We ran r²SCAN + SOC on Co2 Ti1 Y2 (space group Immm) and found that its orbital moments (spins along c, Y) is -0.002 μB, its orbital moments (spins along c, Co) is 0.044 μB and its orbital moments (spins along b, Co) is 0.048 μB. When a GaN channel with an amorphous BO₀.₉₁N₀.₃₉ dielectric is calculated with dielectric-dependent PBE0 (remark: a learned potential made the glass), the calculated insulator gap is 8.108 eV. We ran DFT (r2SCAN) on Ag3 Al4 Ba2 Ga1 (space group P4̄m2) and found that its volume is 23.5 Å³ per atom. We ran DFT (r2SCAN) on Al1 Pt8 (space group I4/mmm) and found that its colour CIELAB (L*) is 86, its colour CIELAB (a*) is -1, its colour CIELAB (b*) is 5 and its colour CIELAB (C*) is 5. When Ge1 Pt5 V1 (space group P4/mmm) is calculated with r²SCAN + SOC, the orbital moments (spins along c, V) is 0.070 μB and the orbital moments (spins along a, V) is 0.081 μB. When Ba1 Cu1 Se3 Y1 (space group P2₁/m) is calculated with r²SCAN+rVV10, the electron density of states mass is 1.3 m_e, the effective density of conduction states at 300 K is 3.7e+19 per cm³, the distance to the next conduction band is 0.51 eV, the hole mass is 1.3 m_e, the hole density of states mass is 2.8 m_e and the effective density of valence states at 300 K is 1.1e+20 per cm³. When CuAs2F8 (space group C2/m) is calculated with r²SCAN+U+rVV10, the net moment is 0.00 μB per atom. When Ag2 Mg1 S4 Sn1 (space group P4̄2m) is calculated with DFT (r2SCAN), the hole mass (harmonic mean over directions) is 0.483 m_e. When C₁₂H₁₅ClO₃S (space group C2) is calculated with r²SCAN+rVV10, the mean Bader charge (C) is 0.13 e, the mean Bader charge (H) is 0.06 e, the mean Bader charge (O) is -1.18 e, the mean Bader charge (S) is 1.35 e and the mean Bader charge (Cl) is -0.28 e. When Cu5 Ru1 (space group P4/mmm) is calculated with DFT (r2SCAN), the density is 9.768 g/cm³, the mean distance to the nearest neighbour is 2.530 Å, the lattice constant a is 2.539 Å, the lattice constant c is 11.04 Å and the mean distance from the Ru site to its 12 nearest neighbours is 2.618 Å. When amorphous Hf30Nb27Ti23La20 oxide is calculated with r²SCAN+rVV10 (remark: a learned potential made the glass), the Cahill-Pohl minimum thermal conductivity at 300 K is 0.84 W/(m K), the Cahill-Pohl minimum thermal conductivity at high temperature is 0.93 W/(m K), the longitudinal speed of sound is 4.72 km/s and the transverse speed of sound is 2.33 km/s. When KTa8B2Te8 (space group Cm) is calculated with DFT (r2SCAN), the mean surface energy of the equilibrium shape is 0.12 J/m², the share of the equilibrium shape on its main form of face is 41 %, the flatness of the equilibrium shape is 1.58, the elongation of the equilibrium shape is 7.19 and the formation energy of a 5 nm particle is -0.566 eV per atom. When YAlTe2 (space group Pm) (at 600 K) is calculated with r²SCAN+rVV10, the cubic forces at classical thermal displacements percent of harmonic is 25, the four phonon percent of heat carrying phonons scattering is 14 and the tunnelling percent of conductivity is 5. When germanium-site phosphorus (P_Ge) in Ge7 Si9 (space group Pm) (on the 1b lattice site at 0.38, 0.5, 1.0) is calculated with hybrid DFT (HSE06) (remark: further charges may be stable), the transition level above valence band (+1/0) is 0.96 eV and the transition level below conduction band (+1/0) is 0.03 eV. When ZnGa5Bi (space group P4/mmm) is calculated with DFT (r2SCAN), the mean Bader basin volume (Zn) is 15.0 Å³, the mean Bader basin volume (Ga) is 19.0 Å³ and the mean Bader basin volume (Bi) is 32.5 Å³. We ran r²SCAN+U on Cr1 In3 O6 (space group P2₁/c) and found that its mean electron mass is 0.27 electron masses.